Simulation summary

RbCoBr3 in Pm-3m; r2SCAN+U; volume of the unit cell (Z = 1): 143.1 Å³
ZrGeO4 in Pmn21; PET-OMat-S (machine-learned potential); volume of the unit cell: 137.1 Å³; number of formula units Z: 2